First-principles data

Within MACE-MPA-0 (machine-learned potential), Pd3AgCuIn (P3m1) is found to have a cell volume of 96.84 Å³ and a number of atoms in the cell of 6.
Li2 P1 Sb1 Sr2 (P-6m2) was studied in HSE06, where its unit cell volume (6 atoms) equals 150.4 Å³.